DFT results

formula & functional & longitudinal elastic wave velocity of the polycrystalline aggregate [km s⁻¹] & transverse elastic wave velocity v_t of the polycrystalline material [km s⁻¹] & Debye characteristic temperature from elastic data [K] \\
\hline
3R-CuAlO2 & r2SCAN+U, from the elastic constants & 7.60 & 4.03 & 599 \\